Within DFT (LDA), cubic CrN (remark: not the ground state) is found to have a unit cell volume (8 atoms) of 64.76 Å³.